| compound | symmetry | method | total spin moment [μB/formula unit] |
|---|---|---|---|
| CeMo$_{2}$Si$_{2}$C | P4/mmm | r2SCAN | 0.00 |
| Ga2S3 | P63cm | r²SCAN+rVV10 | 0.00 |